HfRh2Pt (P4/mmm) | DFT-r2SCAN | mean atomic volume: 15.3 Å³ per atom